Calculated properties

tetragonal silver iodide by r²SCAN shifted to the HSE06 gap + SOC => refractive index for 589 nm light polarised normal to the c axis 2.44, refractive index along the c axis at 589 nm 2.50; vs observed: AgI (phase not stated): refractive index 2.218 (single crystal, at 589 nm, in the basal plane, 298 K), refractive index 2.2 (at 659 nm, along c)
cesium mercury fluoride (CsHg3F9) in #191 by r2SCAN => volume 19.3 Å^3/atom
Sc6Ge2Te3Se in #12 by r2SCAN => N(EF) 0.40 per eV per atom
strontium antimonide (Sr11Sb10) in #139 by r²SCAN+rVV10 => mean Sr Bader volume 21.4 Å^3, mean Sb Bader volume 47.8 Å^3
rock-salt RbI in Fm-3m, electrons by r²SCAN + SOC => maximum S²σ/τ at 900 K for abs(S) ≥ 100 μV/K 12 ×10¹⁰ W/(m K² s)
WNi in Pmma by HSE06 => softest optical mode frequency at q = 0 (negative if unstable) 40.41 cm^-1
barium bismuth phosphide (Ba6BiP3) in #11 by HSE06 + SOC => Seebeck coefficient at zero doping and T = 900 K 92 μV K⁻¹
hafnium zirconium iron silicide (HfZrFe4Si2) in #123, (111) surface, spin polarisation off by PBEsol => surface energy γ 2.81 J m-2
calcium nickel molybdenum oxide (Ca2NiMoO6) in #146 by r²SCAN+U => volume 12.4 Å^3/atom
Ti2Bi in I4/mmm, no spin by r²SCAN+rVV10 => E_form -0.22 eV per atom
titanium nickel aluminum silicide (Ti3NiAl3Si2) in #189 by r2SCAN => nearest-neighbour Ni–Al distance 2.40 Å, nearest-neighbour Al–Si distance 2.49 Å, nearest-neighbour Ti–Ni distance 2.62 Å
hafnium zinc carbide (Hf3ZnC2) in #194 by r2SCAN => density of states at the Fermi energy including spin-orbit interaction 0.27 per eV per atom, spin-orbit-corrected cohesive energy E_coh 6.59 eV per atom
Ti-Au-In compound Ti3AuIn2 in #123 by r2SCAN => ρ 8.51 g cm⁻³
K6NbP4 in P63mc by HSE06 => largest magnitude of the magnetisation integrated over one P-centred atomic sphere 0.18 Bohr magnetons, largest magnitude of the magnetisation integrated over one Nb-centred atomic sphere 0.11 Bohr magnetons
cesium tin telluride (Cs2Sn2Te3) in #199 by r²SCAN+rVV10 => magnetic moment 0.00 μB/atom
a-Ta0.9Ca0.1O2.35 in contact with GaN by r²SCAN with hybrid band edges (remark: a learned potential made the glass) => hole tunneling barrier 1.102 eV